DFT results

With r2SCAN, we obtain for ordered ZnSe0.8Te0.2 (I-4m2, no. 119) ([110], [001] shear strain component = +3%) an electron effective mass m* of 0.12 mₑ.
With r2SCAN, we obtain for NaLi2BN2 (I4/mmm) an electron effective mass m* of 0.52 mₑ.
With GLLB-SC, we obtain for rocksalt strontium sulfide (under biaxial strain of +3.6% in the (001) plane, other dimensions fixed) (remark: doubtful) an electron effective mass m* of 0.47 mₑ.
With GFN1-xTB (tight binding), we obtain for GeSi3 (P3m1) (+0.8% biaxial strain in the (0001) plane) an electron effective mass m* of 0.31 mₑ.
Calculations on titanium dioxide (TiO2) (P42/mnm, no. 136) (fixed SnO2 cell) with revTPSS (remark: doubtful) yield an electron effective mass m* of 1.07 mₑ. When unstrained TiO2 (anatase, I41/amd) is measured, the electron mass is 1 m_e (single crystal).
With PBE+D3, we obtain for In2GeSiO7 (Cm, no. 8) an electron effective mass m* of 0.29 mₑ.
With LDA+SOC, we obtain for GaAlP2 (P-4m2) (-2% biaxial strain in the (001) plane) an electron effective mass m* of 0.44 mₑ.
With r²SCAN+rVV10, we obtain for CsSbO2 (C2/c) an electron effective mass m* of 1.34 mₑ.
With PBEsol, we obtain for ScAlAs2 (P3m1, no. 156) an electron effective mass m* of 0.71 mₑ.
With r²SCAN+D3(BJ), we obtain for In2GaPAs2 (I-4m2, no. 119) an electron effective mass m* of 0.04 mₑ.
With BLYP+D3(BJ), we obtain for ordered Na1.5Li1.5Sb (P-6m2, no. 187) an electron effective mass m* of 0.35 mₑ.
Calculations on ZrSiC2 (P3m1, no. 156) (+2.4% [11-20] uniaxial strain, lateral dimensions fixed) with PBEsol (remark: doubtful) yield an electron effective mass m* of 0.28 mₑ.